* CuPtPS2 (Cmc21): DFT-r2SCAN cell volume V (20 atoms) 331.8 Å³, volume per atom 16.59 Å³
* HfSi (Cmcm): DFT-r2SCAN cell volume V 134.9 Å³, number of atoms in the cell 8, volume per atom 16.87 Å³